DFT results

Compound; Symmetry; Functional; Remark; Calculated E_gap [eV]
BiF6In; P-3; HSE06; doubtful: it relaxed to a cell whose proportions differ from the given one's by over 8%; 4.27